DFT results

* AlNiTe [R3m]: r²SCAN+rVV10 lattice strain on going from bulk to free-standing monolayer -0.2 %, bulk interlayer spacing 8.36 angstrom, min. interlayer contact length 3.96 angstrom